| compound | space group | functional | volumetric mass density [g/cm³] | formation energy ΔEcp relative to the most competing phases [meV per atom] | atomization energy per atom [eV/atom] | total DOS at the Fermi energy [per eV per atom] |
|---|---|---|---|---|---|---|
| Ca2Pd | Fm-3m | DFT (PBE) | 3.49 | 57 | 3.00 | 0.39 |